Simulation summary

| formula | space group | system | functional | remark | result |
|---|---|---|---|---|---|
| PdPtRuTa | Pmmm, no. 47 | - | DFT-r2SCAN | - | 5d-projected electron count per Pt site in the occupied bands 8.8; mean energy of the filled platinum 5d states measured from the Fermi level -4.14 eV |
| AgS$_{5}$Se | P$\bar{1}$, no. 2 | - | r2SCAN+rVV10 | - | theoretical minimum direct band gap 0.58 eV |
| Ni$_{3}$Ge (110)/ErNiSb (110) junction | - | - | r2SCAN+rVV10 | - | minimum distance across the interface d$_{min}$ 2.43 angstrom; interface dipole barrier 0.41 eV |
| CeNa$_{3}$Se$_{6}$Y$_{2}$ | C2/m, no. 12 | - | r2SCAN+rVV10 | - | splitting between the top valence band and the next same-spin band 1.51 eV; energy offset to the valence-band maximum of the other spin channel 1.48 eV |
| Ca$_{4}$N$_{4}$Ti | P$\bar{1}$, no. 2 | vacant titanium site (Vac$_{Ti}$) | r2SCAN with HSE06 band edges | - | emission FWHM at 300 K for electron capture in charge state +2 0.42 eV |
| Cs$_{4}$Mg$_{2}$SiSn | Amm2, no. 38 | - | mBEEF | - | volume 46.4 A^3/atom |
| Ca3Al3P | P21/m | - | DFT-r2SCAN | - | Re(ε) at 633 nm 11; imaginary part of the relative permittivity at 633 nm 20 |
| GdPd$_{2}$Si$_{2}$ | I4/mmm, no. 139 | - | DFT-r2SCAN | - | average vibrational frequency of the gadolinium atoms 100 cm^-1; average vibrational frequency of the palladium atoms 126 cm^-1; average vibrational frequency of the silicon atoms 294 cm^-1 |
| α-trisilicon tetranitride | - | - | DFT-r2SCAN | - | N rms vibrational amplitude per axis at 0 K 4.8 pm; N rms vibrational amplitude per axis at 300 K 5.9 pm; Si rms vibrational amplitude per axis at 0 K 3.8 pm; Si rms vibrational amplitude per axis at 300 K 5.0 pm |
| LaNiGa2Al4 | P4/mmm | - | DFT-r2SCAN | - | d$_{NN}$(Ga–Ga) 2.44 angstrom; shortest Ni–Al distance 2.48 angstrom; shortest La–Ga distance 3.21 angstrom |
| Dy$_{3}$FO$_{4}$ | R$\bar{3}$m, no. 166 | - | DFT-r2SCAN | 4f moments left out | net spin moment 0.00 μ_B/atom |
| Ga(010) on Al-ended Ti2AlC(0001) (211 MAX structure) | - | - | r2SCAN+rVV10 | this method failed its lab check | work of interfacial separation per unit area 1.94 J/m^2; W$_{ad}$ (capped at 2γ_metal) 1.94 J/m^2; angle of contact 62 ° |
| L12 Co$_{3}$Ta | - | (111) in-plane biaxial strain of +0.8% | DFT-HSE06 | - | lowest optical phonon frequency at Γ (imaginary shown as negative) 173.0 cm^-1 |
| Ir$_{4}$MnSi$_{3}$Y$_{2}$ | P$\bar{4}$m2, no. 115 | - | DFT-r2SCAN | - | net spin moment 0.00 μ_B/atom |
| HfMoP | P-62m | (10-10) surface | r2SCAN+rVV10 | - | workfunction 3.99 eV |
| Pt2AuIn | P4/mmm | - | DFT-r2SCAN | - | Pt 5d contribution to N(E$_{F}$) in states per eV per Pt atom 0.21; Au 5d contribution to N(E$_{F}$) in states per eV per Au atom 0.042; In 5s contribution to N(E$_{F}$) in states per eV per In atom 0.082; In 5p contribution to N(E$_{F}$) in states per eV per In atom 0.15 |
| CdCl$_{5}$K$_{2}$Tl | Immm, no. 71 | - | r2SCAN+rVV10 | - | effective mass of electrons 1.60 m0 |
| P$_{2}$Ru$_{3}$Ti | Pmc2$_{1}$, no. 26 | - | vdW-DF3-opt1 | - | average DOS within approximately ±0.4 eV of the Fermi level 0.466 states/eV per atom |
| Sn2O(SO4) | P-421c | - | DFT-r2SCAN | signs depend on the cell's orientation | piezoelectric stress constant (e$_{14}$) -0.15 C/m2; piezoelectric stress constant (e$_{36}$) 0.09 C/m2 |
| AgPdZn$_{6}$ | P$\bar{6}$m2, no. 187 | - | DFT-r2SCAN | - | mean Bader effective charge Q$_{B}$ of Pd -0.66 e; mean Bader effective charge Q$_{B}$ of Ag -0.39 e; mean Bader effective charge Q$_{B}$ of Zn 0.18 e |
| P63/mmc Ti3AlC2(0001) on Pn-3m Cu2O(111) | - | - | r2SCAN+rVV10 | this method failed a lab check: work of separation | interface separation energy 5.52 J/m^2 |
| As$_{2}$MnRa$_{2}$ | Ibam, no. 72 | - | r2SCAN+rVV10 shifted to the HSE06 gap | - | theoretical absorption onset energy minus bandgap 0.22 eV; direct absorption onset at α = 10 μm⁻¹ 1.97 eV; optical absorption coefficient for vertical transitions at a wavelength of 589 nm 19 per μm; ideal PCE at 0.5 μm absorber thickness (direct transitions only) 27.6 % |
| Ag$_{2}$S$_{2}$SeSn | Cmc2$_{1}$, no. 36 | electron self-trapping | r2SCAN+rVV10 | no self-trapped carrier was found | self-trapping energy 0.00 eV |
| MgLaNi2Si2 | C2/m | Fe substituting for Ni, 1 in 8 | DFT-HSE06 | - | average DOS within approximately ±0.4 eV of the Fermi level 0.424 states/eV per atom; spin polarisation near the Fermi level 8.39 %; total spin magnetic moment of the cell 2.329 μ_B; max. atomic spin moment m$_{s}$ 2.720 μ_B |